Computed values

We ran r2SCAN+rVV10 with HSE06 band edges on a Sn_Sb center in InSbS₃ in Pnma (remark: further charges may be stable) and found that its (+/-) defect level above the top of the valence band is 0.82 eV and its (+/-) defect level below the bottom of the conduction band is 1.31 eV. We ran r2SCAN on Ca2Y in Cmcm and found that its logarithmic volume derivative of the magnetic moment is 0.12 and its hydrostatic bulk modulus is 23.5 GPa. We ran GAM on V₆PdPt in Pm3̄ ((1+1) SL) and found that its density of states within about 0.4 eV of the Fermi energy is 1.373 states/eV per atom. We ran LAK on LiHTe in Pmc2₁ (+1.5% isotropic strain within the (100) plane) and found that its hole eff. mass (directional harmonic avg.) is 0.625 m_e. When HoZrSb in I4/mmm is calculated with r2SCAN+rVV10, the G is 45.1 GPa, the E is 115 GPa, the Poisson's coefficient ν is 0.28, the ρ is 8.47 g/cm^3, the hydrostatic bulk modulus is 85.8 GPa and the Ranganathan–Ostoja-Starzewski anisotropy index is 0.65. We ran HSE06 + SOC on Sr₂SnBiP in P2₁/m and found that its S (undoped, highest-σ direction, 300 K) is -399 μV K⁻¹, its S (undoped, highest-σ direction, 600 K) is -293 μV K⁻¹, its S (undoped, highest-σ direction, 900 K) is -236 μV K⁻¹, its intrinsic S at T = 300 K along the principal axis with the second-largest σ is -498 μV K⁻¹, its intrinsic S at T = 600 K along the principal axis with the second-largest σ is -294 μV K⁻¹ and its intrinsic S at T = 900 K along the principal axis with the second-largest σ is -218 μV K⁻¹. When electron transport in Ag₂CdSiSeS₃ in Cm is calculated with r2SCAN + SOC, the thermopower S with 1e+18 carriers/cm³ at 300 K is -288 μV K⁻¹, the thermopower S with 1e+19 carriers/cm³ at 300 K is -117 μV K⁻¹ and the thermopower S with 1e+20 carriers/cm³ at 300 K is -32 μV K⁻¹. We ran r2SCAN on Ti₄Ir₂O in Fd3̄m and found that its avg. Bader charge (Ti) is 1.48 e, its avg. Bader charge (Ir) is -2.23 e and its avg. Bader charge (O) is -1.44 e. When TlN₂F in Cm is calculated with r2SCAN+rVV10 shifted to the HSE06 gap, the direct absorption onset at α = 1 μm⁻¹ is 4.34 eV, the theoretical offset of the absorption onset above the band gap is 0.30 eV, the direct absorption onset at α = 10 μm⁻¹ is 4.48 eV, the α_dir(589 nm) is 0.00 per μm and the ideal solar cell efficiency for a 0.5 μm thick absorber with direct absorption only is 0.0 %. We ran rev-vdW-DF2 on a BaSiF₆(110) slab in Fm3̄m (9.0 Å thin film) and found that its E_surf is 0.6 J/m². When BaTaNbS6 in P3 (at 300 K) is calculated with r2SCAN+rVV10, the lattice thermal conductivity (κl) along [100] is 0.85 W/m-K, the phonon thermal conductivity along b is 0.85 W/m-K and the κL along c is 0.58 W/m-K. When SrSnHgO2Br2 in Cm is calculated with r2SCAN, the lowest q = 0 optical phonon frequency ν_opt (minus sign if imaginary) is 51.50 cm-1, the ε∞ (isotropic average) is 4.591 and the mean long-wavelength refractive index is 2.143. We ran r2SCAN + SOC on KLiCu₂Se₂ in P3̄m1 and found that its energy separation of the spin-split valence bands is 0.00 meV, its valence-band spin-splitting coefficient α is 0.00 eV Å, its SOC-induced conduction-band spin splitting is 0.00 meV and its spin-splitting coefficient α for conduction electrons is 0.00 eV Å. We ran r2SCAN on Mg₃Ta₂N₅ in C2/m and found that its volume is 10 Å³/atom. We ran a search for surface states (r2SCAN) on Ba₂MgAsP in C2/m and found that its theoretical energy range of the band gap covered by surface states is 0.02 eV, its theoretical band gap narrowing due to occupied surface states is 0.02 eV and its theoretical extent of unoccupied surface states into the band gap is 0.00 eV. We ran r2SCAN on CrCo7 in P-6m2 and found that its spectral reflectance R(λ) at 450 nm is 69 %, its spectral reflectance R(λ) at 550 nm is 69 %, its spectral reflectance R(λ) at 633 nm is 68 % and its spectral reflectance R(λ) at 650 nm is 67 %.